Computed values

According to DFT (r2SCAN), the (151) surface plane of Nb10C7 in C2/m has a hydrogen adsorption energy calculated with the r²SCAN functional of -1.19 eV. At the DFT (r2SCAN) level, the (001) surface plane of Bi2Os2Hf3 in I4/mmm (slab: large) shows a hydrogen adsorption energy calculated with the r²SCAN functional of 1.18 eV. At the DFT (r2SCAN) level, the (10-10) surface plane of AlNb2C MAX phase shows a hydrogen adsorption energy calculated with the r²SCAN functional of -0.69 eV. According to DFT (r2SCAN), the (001) surface plane of Zn2Pt6Ni in Amm2 has a hydrogen adsorption energy calculated with the r²SCAN functional of -0.67 eV, an oxygen adsorption energy calculated with the r²SCAN functional of 1.10 eV and an E_ads(H) − E_ads(O) (r2SCAN) of -1.76 eV.